DFT results

InSb(110) covered by AgSbF6(110) by r²SCAN+rVV10 with HSE06 band edges => valence band offset (AgSbF6 relative to InSb) -2.75 eV